Crystal & Space group & Case & Theory & Remark & Result \\
\hline
YScSe2 & P-3m1 & - & r²SCAN+SOC & - & density of states within about 0.2 eV of the Fermi level 0.585 states/eV per atom; mean Fermi velocity 4.030 10⁵ m/s \\
Sc$_{2}$ZnAl & No. 123 & biaxially strained by +1% in the (110) plane & AM05 & - & density of states within about 0.2 eV of the Fermi level 0.652 states/eV per atom; mean Fermi velocity 3.451 10⁵ m/s \\
CoTi$_{2}$Se$_{4}$ & No. 12 & (1 1 0)-oriented surface, 10.0 Å thick layer & optB88-vdW & - & density of states within about 0.2 eV of the Fermi level 0.585 states/eV per atom; spin polarisation near the Fermi level -24.59 %; largest spin moment on one atom 0.829 μB \\
Hf$_{3}$MoC$_{4}$ & No. 47 & - & LDA & - & density of states within about 0.2 eV of the Fermi level 0.379 states/eV per atom \\
Sn$_{5}$Ge$_{2}$C$_{3}$ & No. 160 & - & r2SCAN & - & density of states within about 0.2 eV of the Fermi level 0.193 states/eV per atom \\
Sc$_{5}$RhAg$_{4}$ & No. 123 & - & optB88-vdW & doubtful & density of states within about 0.2 eV of the Fermi level 0.881 states/eV per atom \\
ScAg$_{5}$Si & No. 123 & using the ScPt$_{5}$Si cell parameters & MS-PBEl & - & density of states within about 0.2 eV of the Fermi level 0.493 states/eV per atom \\
LaCuAl & No. 189 & - & vdW-DF-cx & - & density of states within about 0.2 eV of the Fermi level 0.664 states/eV per atom \\
B2 NiMn & No. 221 & under uniaxial strain of +3% in the [111] direction & HSE06 & - & density of states within about 0.2 eV of the Fermi level 0.133 states/eV per atom; spin polarisation near the Fermi level 99.98 %; largest spin moment on one atom 4.087 μB; energy relative to the unstrained cell 7.974 meV/atom; uniaxial stress, positive in tension 7.133 GPa \\
CrNi2Ag & P4/mmm & - & PBEsol & - & density of states within about 0.2 eV of the Fermi level 0.875 states/eV per atom; mean Fermi velocity 3.359 10⁵ m/s \\
In$_{3}$Sb$_{2}$As & No. 139 & under uniaxial strain of +0.8% in the [110] direction & AM05 & - & density of states within about 0.2 eV of the Fermi level 0.582 states/eV per atom \\
W$_{2}$IrCo & No. 123 & using the W$_{2}$IrRh cell parameters & LDA & - & density of states within about 0.2 eV of the Fermi level 0.655 states/eV per atom; mean Fermi velocity 4.787 10⁵ m/s \\